With PBE, we obtain for tetragonal NdNi2Bi2 in P4/nmm a unit cell volume of 220.3 Å³, a number of atoms in the cell of 10 and a volume per atom of 22.03 Å³.
Calculations on tetragonal Zn2GeS4 in I-42m with r2SCAN yield a cell volume V (14 atoms) of 297.5 Å³.
Calculations on orthorhombic K2AgVSe4 in Fddd with PBE yield a unit cell volume (Z = 8) of 1933 Å³.
With MACE-MPA-0 (machine-learned potential), we obtain for tetragonal Ca2BiNbO6 in P4/mmm a volume of the unit cell of 151.7 Å³, a number of formula units Z of 1 and a volume per atom of 15.17 Å³.